[PET-MAD-S 1.6 (machine-learned potential)] Sn3Pb3C4Ge2 (Pmm2): conventional cell volume (Z = 1) = 255.0 Å³
[DFT-r2SCAN] Ti2Te2S (P2_1/m, no. 11): conventional cell volume (10 atoms) = 234.8 Å³
[DFT-r2SCAN] Ba3CaGeN4 (P21/c): conventional cell volume (36 atoms) = 693.7 Å³
[DFT-r2SCAN] MoNb3N4 (P-6m2, no. 187): conventional cell volume = 83.99 Å³, number of atoms in the cell = 8
[DFT-r2SCAN] Hg2AsCl2 (C2/m, no. 12): conventional cell volume (Z = 8) = 1043 Å³, volume per atom = 26.07 Å³
[SevenNet-0 (machine-learned potential)] Ni2FeTe4 (C2/m, no. 12): conventional cell volume (14 atoms) = 282.5 Å³
[DFT-r2SCAN] Al3Ag2PdLu3 (P-62m, no. 189): conventional cell volume (9 atoms) = 178.2 Å³
[MACE-MPA-0 (machine-learned potential)] Li7SbO6 (R3, no. 146): conventional cell volume (hexagonal axes) = 403.8 Å³, number of atoms in the cell = 42
[DFT-r2SCAN] La3Ni2 (Fmmm): conventional cell volume (Z = 4) = 520.1 Å³, volume per atom = 26.00 Å³
[DFT-r2SCAN] InAgScY (F-43m, no. 216): conventional cell volume (16 atoms) = 374.0 Å³
[HSEsol] InNaK2As2 (Ibam, no. 72): conventional cell volume = 686.9 Å³, number of formula units Z = 4
[r²SCAN+U+rVV10] CaPbBi2Mn4Al2O16 (Pm): conventional cell volume (Z = 1) = 312.8 Å³
[DFT-r2SCAN] ZnRb2H4 (I4/mmm, no. 139): conventional cell volume (Z = 2) = 225.9 Å³
[DFT-r2SCAN] BaCaPdO3 (C2/c): conventional cell volume = 372.4 Å³, number of formula units Z = 4
[DFT-HSE06] AuW3 (Pm-3n, no. 223): conventional cell volume (Z = 2) = 127.4 Å³, volume per atom = 15.92 Å³
[DFT-r2SCAN] AlCu4Zr (F-43m, no. 216): conventional cell volume (Z = 4) = 330.5 Å³
[DFT-r2SCAN] Na4K3RbS4 (I4mm, no. 107): conventional cell volume = 631.6 Å³, number of formula units Z = 2
[PET-OMat-S (machine-learned potential)] cesium zirconium chloride (Fm-3m, no. 225): conventional cell volume = 1248 Å³, number of formula units Z = 4
[r²SCAN+rVV10] Sn2ZnMgAs4 (I-4, no. 82): conventional cell volume = 418.2 Å³, number of formula units Z = 2, volume per atom = 26.14 Å³
[r²SCAN+rVV10] MgRbSbS3 (P2_1/m, no. 11): conventional cell volume (Z = 2) = 351.8 Å³, volume per atom = 29.32 Å³
[DFT-PBEsol] SnZrSr2O6 (Fm-3m, no. 225): conventional cell volume = 550.0 Å³, number of atoms in the cell = 40, volume per atom = 13.75 Å³
[r²SCAN+rVV10] RhGeTe4 (C2/m, no. 12): conventional cell volume = 306.5 Å³, number of formula units Z = 2
[r²SCAN+SOC] SnAl2ZnAs4 (I-42m, no. 121): conventional cell volume (16 atoms) = 384.4 Å³
[r²SCAN+rVV10] PdZrSe2S2 (P-3m1): conventional cell volume = 134.0 Å³, number of formula units Z = 1, volume per atom = 22.34 Å³
[DFT-HSE06] GaAlSe5 (I-4, no. 82): conventional cell volume (Z = 2) = 355.3 Å³
[DFT-PBE] TiTaAl4 (Amm2): conventional cell volume (12 atoms) = 195.9 Å³, volume per atom = 16.33 Å³
[PET-OMAD-S (machine-learned potential)] Zr2PbBaO6 (P4/mmm, no. 123): conventional cell volume = 144.1 Å³, number of atoms in the cell = 10, volume per atom = 14.41 Å³
[DFT-r2SCAN] Pd3Ta2 (Pmmm, no. 47): conventional cell volume (20 atoms) = 318.0 Å³, volume per atom = 15.90 Å³
[DFT-r2SCAN] CuAu-ordered GaAlN2 (P-4m2): conventional cell volume = 43.64 Å³, number of atoms in the cell = 4
[vdW-DF3-opt1] ScBi2Se4 (R-3m): conventional cell volume (hexagonal axes) = 544.1 Å³, number of atoms in the cell = 21
[DFT-PBE] Al7Fe5Ho (Imm2, no. 44): conventional cell volume (Z = 2) = 373.9 Å³
[DFT-HSE06] Cu2MnZrTe4 (Fmm2): conventional cell volume = 963.2 Å³, number of atoms in the cell = 32